[DFT (r2SCAN)] Ga2Ni4LaCa2 (C2/m): hull distance = 7 meV per atom, atomization energy per atom = 4.01 eV atom⁻¹, density of states at the Fermi level = 0.59 per eV per atom, unenhanced Sommerfeld coefficient γ = 12.60 mJ/(mol K²), mass density = 5.86 g/cm3
[DFT (r2SCAN)] Co2Ni2Ir (C2/m): hull distance = 37 meV per atom, atomization energy per atom = 5.16 eV atom⁻¹, density of states at the Fermi level = 0.81 per eV per atom, unenhanced Sommerfeld coefficient γ = 9.55 mJ/(mol K²), mass density = 12.31 g/cm3, ΔE_f with SOC = 0.013 eV atom⁻¹
[DFT (r2SCAN)] In3Zr (I4/mmm): hull distance = 0.0 meV per atom, atomization energy per atom = 3.56 eV atom⁻¹, density of states at the Fermi level = 0.32 per eV per atom, unenhanced Sommerfeld coefficient γ = 3.04 mJ/(mol K²), mass density = 8.08 g/cm3
[DFT (r2SCAN)] AlRu3Mn2 (Cmmm): hull distance = 23 meV per atom, atomization energy per atom = 5.17 eV atom⁻¹, density of states at the Fermi level = 0.64 per eV per atom, unenhanced Sommerfeld coefficient γ = 9.06 mJ/(mol K²), mass density = 9.15 g/cm3
[r2SCAN+rVV10] KV3Sb5 (P6/mmm): hull distance = 25 meV per atom, atomization energy per atom = 3.60 eV atom⁻¹, density of states at the Fermi level = 0.32 per eV per atom, unenhanced Sommerfeld coefficient γ = 6.84 mJ/(mol K²), mass density = 5.73 g/cm3, ΔE_f with SOC = -0.299 eV atom⁻¹
[DFT (r2SCAN)] Ba2MgPt3Ge4 (P-4m2): hull distance = 86 meV per atom, atomization energy per atom = 4.57 eV atom⁻¹, density of states at the Fermi level = 0.48 per eV per atom, unenhanced Sommerfeld coefficient γ = 11.4 mJ/(mol K²), mass density = 9.07 g/cm3, ΔE_f with SOC = -0.726 eV atom⁻¹
[DFT (r2SCAN)] AlAuAgMn (F-43m): hull distance = 71 meV per atom, atomization energy per atom = 3.52 eV atom⁻¹, density of states at the Fermi level = 0.35 per eV per atom, unenhanced Sommerfeld coefficient γ = 3.36 mJ/(mol K²), mass density = 9.99 g/cm3, ΔE_f with SOC = -0.256 eV atom⁻¹
[DFT (r2SCAN)] Zr3AsSe3 (I4_132): hull distance = 9 meV per atom, atomization energy per atom = 5.44 eV atom⁻¹, density of states at the Fermi level = 0.16 per eV per atom, unenhanced Sommerfeld coefficient γ = 2.59 mJ/(mol K²), mass density = 6.13 g/cm3
[DFT (r2SCAN)] Ni4Ta5P4 (I4/m): hull distance = 0.0 meV per atom, atomization energy per atom = 6.38 eV atom⁻¹, density of states at the Fermi level = 0.35 per eV per atom, unenhanced Sommerfeld coefficient γ = 10.8 mJ/(mol K²), mass density = 12.25 g/cm3, ΔE_f with SOC = -0.842 eV atom⁻¹
[r2SCAN+rVV10] Cm2SiI2 (P-3m1): hull distance = 0.0 meV per atom, atomization energy per atom = 4.38 eV atom⁻¹, density of states at the Fermi level = 0.12 per eV per atom, unenhanced Sommerfeld coefficient γ = 0.34 ×10⁻⁴ k_B/K per atom, mass density = 7.65 g/cm3, net magnetic moment = 14 μB per formula unit
[DFT (r2SCAN)] Ga3PdCa3Ge2 (P-62m): hull distance = 18 meV per atom, atomization energy per atom = 3.64 eV atom⁻¹, density of states at the Fermi level = 0.27 per eV per atom, unenhanced Sommerfeld coefficient γ = 5.67 mJ/(mol K²), mass density = 5.30 g/cm3
[DFT (r2SCAN)] ZnRh2Fe (P4/mmm): hull distance = 43 meV per atom, atomization energy per atom = 4.61 eV atom⁻¹, density of states at the Fermi level = 0.35 per eV per atom, unenhanced Sommerfeld coefficient γ = 3.32 mJ/(mol K²), mass density = 10.25 g/cm3
[DFT (r2SCAN)] AuAgScCa (F-43m): hull distance = 95 meV per atom, atomization energy per atom = 3.59 eV atom⁻¹, density of states at the Fermi level = 0.71 per eV per atom, unenhanced Sommerfeld coefficient γ = 6.68 mJ/(mol K²), mass density = 7.56 g/cm3, ΔE_f with SOC = -0.511 eV atom⁻¹
[DFT (r2SCAN)] IrTaSr (P4/nmm): hull distance = 18 meV per atom, atomization energy per atom = 6.06 eV atom⁻¹, density of states at the Fermi level = 0.61 per eV per atom, unenhanced Sommerfeld coefficient γ = 4.32 mJ/(mol K²), mass density = 9.93 g/cm3, ΔE_f with SOC = -0.441 eV atom⁻¹
[DFT (r2SCAN)] Sr2Co4GaSi3 (P4mm): hull distance = 50 meV per atom, atomization energy per atom = 4.32 eV atom⁻¹, density of states at the Fermi level = 0.37 per eV per atom, unenhanced Sommerfeld coefficient γ = 8.7 mJ/(mol K²), mass density = 5.57 g/cm3
[DFT (r2SCAN)] Al6Pd4Ca (P-6m2): hull distance = 56 meV per atom, atomization energy per atom = 4.39 eV atom⁻¹, density of states at the Fermi level = 0.31 per eV per atom, unenhanced Sommerfeld coefficient γ = 8.0 mJ/(mol K²), mass density = 5.65 g/cm3